First-principles data

We ran PBE on kotulskite (palladium monotelluride) and found that its near-Fermi-level density of states (DOS, window half-width ≈ 0.2 eV) is 0.532 states/eV per atom and its ⟨v_F⟩ is 5.599 10⁵ m/s.
When hcp rhenium (-3% (101̄0) biaxial strain) is calculated with LDA+SOC, the near-Fermi-level density of states (DOS, window half-width ≈ 0.2 eV) is 0.831 states/eV per atom.
We ran optB88-vdW on rock-salt TiN (Fm-3m) (+1.6% uniaxial strain along [111]) and found that its near-Fermi-level density of states (DOS, window half-width ≈ 0.2 eV) is 0.439 states/eV per atom, its ⟨v_F⟩ is 6.750 10⁵ m/s, its directionally averaged bare plasma frequency is 7.491 eV, its ħω_p,ab is 7.562 eV, its ω_p ∥ c is 7.346 eV and its direction-averaged ρλ is 6.127 10⁻¹⁶ Ω m². Experiment gives unstrained TiN (Fm-3m) a plasma energy of 7 eV.
When hexagonal close-packed osmium ([0001], [11̄00] shear strain component = +2.25%) is calculated with r2SCAN, the near-Fermi-level density of states (DOS, window half-width ≈ 0.2 eV) is 0.577 states/eV per atom, the ⟨v_F⟩ is 8.158 10⁵ m/s, the directionally averaged bare plasma frequency is 8.624 eV, the direction-averaged ρλ is 5.546 10⁻¹⁶ Ω m², the strain energy per atom is 5.967 meV per atom and the shear stress is 6.056 GPa.
We ran PBE on cubic Li₂InPb (Fm3̄m) (remark: doubtful) and found that its near-Fermi-level density of states (DOS, window half-width ≈ 0.2 eV) is 0.393 states/eV per atom and its ⟨v_F⟩ is 10.46 10⁵ m/s.
We ran WC on B2 AuZn (Pm3̄m) ([111] axis strained by +1%, remaining dimensions unchanged) and found that its near-Fermi-level density of states (DOS, window half-width ≈ 0.2 eV) is 0.235 states/eV per atom, its ⟨v_F⟩ is 15.18 10⁵ m/s, its directionally averaged bare plasma frequency is 9.474 eV, its ħω_p,ab is 9.465 eV, its ω_p ∥ c is 9.494 eV and its direction-averaged ρλ is 8.138 10⁻¹⁶ Ω m².
We ran PBE on hexagonal diamond elemental tin (P6₃/mmc) (-2% (112̄0) biaxial strain) and found that its near-Fermi-level density of states (DOS, window half-width ≈ 0.2 eV) is 0.056 states/eV per atom, its strain energy per atom is 7.269 meV per atom and its mean in-plane stress (negative in compression) is -1.577 GPa.
When trigonal Hg₃Sb₂ (P3̄m1) is calculated with PBE, the near-Fermi-level density of states (DOS, window half-width ≈ 0.2 eV) is 0.439 states/eV per atom.
We ran LDA on zinc-blende Sn₀.₅Ge₀.₅ (-0.8% (001) biaxial strain) and found that its near-Fermi-level density of states (DOS, window half-width ≈ 0.2 eV) is 0.057 states/eV per atom.
We ran r2SCAN on the (112̄0) facet of hexagonal NbS (niobium(II) sulfide) (P6̄m2) (d_slab = 9.8 Å) and found that its near-Fermi-level density of states (DOS, window half-width ≈ 0.2 eV) is 0.710 states/eV per atom.
We ran PBE on Ta3HfC4 (P4/mmm) (on the lattice of Ta3TiC4) and found that its near-Fermi-level density of states (DOS, window half-width ≈ 0.2 eV) is 0.301 states/eV per atom.
When trigonal Hf₂ZrC₂N (P3̄m1) is calculated with PW91, the near-Fermi-level density of states (DOS, window half-width ≈ 0.2 eV) is 0.167 states/eV per atom.
When tetragonal PtO₂ (platinum(IV) oxide) (P4₂/mnm) (cell parameters taken from SnO₂) is calculated with PBEsol, the near-Fermi-level density of states (DOS, window half-width ≈ 0.2 eV) is 0.694 states/eV per atom.
When AlB2-type ZrB2 (P6/mmm) is calculated with WC, the near-Fermi-level density of states (DOS, window half-width ≈ 0.2 eV) is 0.103 states/eV per atom.
We ran PBEsol on trigonal ordered In₀.₅Al₀.₅P₀.₅Sb₀.₅ (P3m1) and found that its near-Fermi-level density of states (DOS, window half-width ≈ 0.2 eV) is 0.091 states/eV per atom, its Voigt–Reuss–Hill shear modulus is 25.64 GPa, its Young's modulus (Voigt–Reuss–Hill average) is 66.74 GPa, its elastic constant C11 is 89.01 GPa, its elastic constant C12 is 40.28 GPa and its elastic constant C13 is 32.27 GPa.
We ran PBEsol on tetragonal ordered W₀.₅Mo₀.₅GeSi (P4/mmm) and found that its near-Fermi-level density of states (DOS, window half-width ≈ 0.2 eV) is 0.145 states/eV per atom, its Voigt–Reuss–Hill shear modulus is 170.2 GPa, its Young's modulus (Voigt–Reuss–Hill average) is 400.0 GPa, its elastic constant C11 is 387.1 GPa, its elastic constant C12 is 120.9 GPa and its elastic constant C13 is 95.28 GPa.
We ran revPBE on tetragonal HfNbC₂ (P4/mmm) and found that its near-Fermi-level density of states (DOS, window half-width ≈ 0.2 eV) is 0.305 states/eV per atom and its ⟨v_F⟩ is 6.935 10⁵ m/s.
We ran PW91 on In (I4/mmm) (at 1 GPa) and found that its near-Fermi-level density of states (DOS, window half-width ≈ 0.2 eV) is 0.419 states/eV per atom and its ⟨v_F⟩ is 15.72 10⁵ m/s.
When orthorhombic PbSiCSn (Pmm2) is calculated with PBEsol, the near-Fermi-level density of states (DOS, window half-width ≈ 0.2 eV) is 0.269 states/eV per atom and the ⟨v_F⟩ is 8.698 10⁵ m/s.
We ran PBE on tetragonal ordered Hf₀.₂₅Zr₀.₇₅C (P4/mmm) and found that its near-Fermi-level density of states (DOS, window half-width ≈ 0.2 eV) is 0.144 states/eV per atom.
When B1 zirconium mononitride is calculated with r2SCAN, the near-Fermi-level density of states (DOS, window half-width ≈ 0.2 eV) is 0.322 states/eV per atom and the ⟨v_F⟩ is 10.53 10⁵ m/s.
We ran r2SCAN on trigonal TaNbSi (P3m1) and found that its near-Fermi-level density of states (DOS, window half-width ≈ 0.2 eV) is 0.427 states/eV per atom, its ⟨v_F⟩ is 5.409 10⁵ m/s, its Voigt–Reuss–Hill shear modulus is 40.77 GPa, its Young's modulus (Voigt–Reuss–Hill average) is 113.0 GPa, its elastic constant C11 is 214.8 GPa and its elastic constant C12 is 119.2 GPa.
We ran PBE on body-centered cubic elemental sodium (at a pressure of 4 GPa) and found that its near-Fermi-level density of states (DOS, window half-width ≈ 0.2 eV) is 0.389 states/eV per atom and its ⟨v_F⟩ is 11.39 10⁵ m/s.
When cubic HfPt₂Sn (Fm3̄m) (cell parameters taken from HfNi₂Sn) is calculated with MS2, the near-Fermi-level density of states (DOS, window half-width ≈ 0.2 eV) is 0.441 states/eV per atom and the ⟨v_F⟩ is 6.564 10⁵ m/s.
When Heusler TiRu2Al (Fm-3m) is calculated with PBE+SOC, the near-Fermi-level density of states (DOS, window half-width ≈ 0.2 eV) is 0.872 states/eV per atom and the ⟨v_F⟩ is 3.308 10⁵ m/s.
We ran r2SCAN+SOC on trigonal Pd₂AuAgSn (P3m1) (cell parameters taken from Pd₂AuInSn) and found that its near-Fermi-level density of states (DOS, window half-width ≈ 0.2 eV) is 0.394 states/eV per atom.
We ran PBE+SOC on tetragonal ordered Ta₀.₅Nb₀.₅Ru (P4/mmm) and found that its near-Fermi-level density of states (DOS, window half-width ≈ 0.2 eV) is 0.856 states/eV per atom and its ⟨v_F⟩ is 4.042 10⁵ m/s.
We ran PBEsol on NbRu2Ti (Fm-3m) (remark: doubtful) and found that its near-Fermi-level density of states (DOS, window half-width ≈ 0.2 eV) is 0.956 states/eV per atom.
We ran PBE on δ-titanium dihydride (-4.5% (001) biaxial strain) and found that its near-Fermi-level density of states (DOS, window half-width ≈ 0.2 eV) is 0.281 states/eV per atom, its ⟨v_F⟩ is 2.939 10⁵ m/s, its directionally averaged bare plasma frequency is 3.180 eV, its ħω_p,ab is 3.371 eV, its ω_p ∥ c is 2.758 eV and its direction-averaged ρλ is 17.85 10⁻¹⁶ Ω m².
We ran r2SCAN on orthorhombic Ta₂WCN₂ (Amm2) and found that its near-Fermi-level density of states (DOS, window half-width ≈ 0.2 eV) is 0.044 states/eV per atom.
We ran PBE on AlB2-type yttrium diboride (at a pressure of 4 GPa) and found that its near-Fermi-level density of states (DOS, window half-width ≈ 0.2 eV) is 0.321 states/eV per atom and its ⟨v_F⟩ is 6.051 10⁵ m/s.
We ran r2SCAN on WC-type niobium mononitride ([11̄00], [112̄0] shear strain component = +3.6%) and found that its near-Fermi-level density of states (DOS, window half-width ≈ 0.2 eV) is 0.079 states/eV per atom, its strain energy per atom is 8.732 meV per atom and its shear stress is 7.152 GPa.